DFT results

Within r2SCAN+rVV10, AsTe₃ (#65) is found to have an imaginary part of the interband dielectric function at 0.5 eV of 127, an imaginary part of the interband dielectric function at 0.75 eV of 80, an imaginary part of the interband dielectric function at 1 eV of 30, an imaginary part of the interband dielectric function at 1.25 eV of 14, an imaginary part of the interband dielectric function at 1.5 eV of 8.3 and an imaginary part of the interband dielectric function at 2 eV of 3.9.
Within r²SCAN, SrPdCuAl₅ (#44) is found to have an imaginary part of the interband dielectric function at 0.5 eV of 26, an imaginary part of the interband dielectric function at 0.75 eV of 39, an imaginary part of the interband dielectric function at 1 eV of 25, an imaginary part of the interband dielectric function at 1.25 eV of 27, an imaginary part of the interband dielectric function at 1.5 eV of 21 and an imaginary part of the interband dielectric function at 2 eV of 24.
Within r2SCAN+rVV10, LaPdSb (P63mc) is found to have an imaginary part of the interband dielectric function at 0.5 eV of 1.6, an imaginary part of the interband dielectric function at 0.75 eV of 1.3, an imaginary part of the interband dielectric function at 1 eV of 1.8, an imaginary part of the interband dielectric function at 1.25 eV of 9.5, an imaginary part of the interband dielectric function at 1.5 eV of 42 and an imaginary part of the interband dielectric function at 2 eV of 20.
Within r²SCAN, Y₃Ru₂Sn (#123) is found to have an imaginary part of the interband dielectric function at 3 eV of 14 and an imaginary part of the interband dielectric function at 5 eV of 6.6.
Within r²SCAN, Ti₂NH (#156) is found to have an imaginary part of the interband dielectric function at 3 eV of 12 and an imaginary part of the interband dielectric function at 5 eV of 5.6.
GaZrS (#129) was studied in r²SCAN, where its imaginary part of the interband dielectric function at 3 eV equals 11 and its imaginary part of the interband dielectric function at 5 eV equals 8.5.
Au8Ga (I4/mmm) was studied in r²SCAN, where its imaginary part of the interband dielectric function at 3 eV equals 8.4 and its imaginary part of the interband dielectric function at 5 eV equals 5.0.
La₃Pd₂CuAl₃ (#189) was studied in r²SCAN, where its imaginary part of the interband dielectric function at 3 eV equals 11 and its imaginary part of the interband dielectric function at 5 eV equals 8.7.
Sr₂Pt₃AuAs₄ (#115) was studied in r²SCAN, where its imaginary part of the interband dielectric function at 3 eV equals 7.5 and its imaginary part of the interband dielectric function at 5 eV equals 7.5.
Within r²SCAN, NbRh₂Zn (#59) is found to have an imaginary part of the interband dielectric function at 0.5 eV of 48, an imaginary part of the interband dielectric function at 0.75 eV of 28, an imaginary part of the interband dielectric function at 1 eV of 29, an imaginary part of the interband dielectric function at 1.25 eV of 30, an imaginary part of the interband dielectric function at 1.5 eV of 30 and an imaginary part of the interband dielectric function at 2 eV of 29.
Within r²SCAN, PtAu₆In (#38) is found to have an imaginary part of the interband dielectric function at 3 eV of 8.3 and an imaginary part of the interband dielectric function at 5 eV of 5.5.
Sc₂ZrNiAg₂Al₃ (#38) was studied in r²SCAN, where its imaginary part of the interband dielectric function at 3 eV equals 12 and its imaginary part of the interband dielectric function at 5 eV equals 8.5.
WNiIr2 (Pmmm) was studied in r²SCAN, where its imaginary part of the interband dielectric function at 0.5 eV equals 84, its imaginary part of the interband dielectric function at 0.75 eV equals 51, its imaginary part of the interband dielectric function at 1 eV equals 37, its imaginary part of the interband dielectric function at 1.25 eV equals 32, its imaginary part of the interband dielectric function at 1.5 eV equals 35 and its imaginary part of the interband dielectric function at 2 eV equals 37.
Within r²SCAN, SrCa₂Mg (#99) is found to have an imaginary part of the interband dielectric function at 0.5 eV of 44, an imaginary part of the interband dielectric function at 0.75 eV of 41, an imaginary part of the interband dielectric function at 1 eV of 18, an imaginary part of the interband dielectric function at 1.25 eV of 10, an imaginary part of the interband dielectric function at 1.5 eV of 6.1 and an imaginary part of the interband dielectric function at 2 eV of 4.3.
Within r²SCAN, Ca₆Ag₁₆N (#229) is found to have an imaginary part of the interband dielectric function at 0.5 eV of 101, an imaginary part of the interband dielectric function at 0.75 eV of 47, an imaginary part of the interband dielectric function at 1 eV of 35, an imaginary part of the interband dielectric function at 1.25 eV of 27, an imaginary part of the interband dielectric function at 1.5 eV of 21 and an imaginary part of the interband dielectric function at 2 eV of 8.4.
Within r²SCAN, Ta₅Pd₂ (#139) is found to have an imaginary part of the interband dielectric function at 0.5 eV of 80, an imaginary part of the interband dielectric function at 0.75 eV of 44, an imaginary part of the interband dielectric function at 1 eV of 45, an imaginary part of the interband dielectric function at 1.25 eV of 31, an imaginary part of the interband dielectric function at 1.5 eV of 22 and an imaginary part of the interband dielectric function at 2 eV of 18.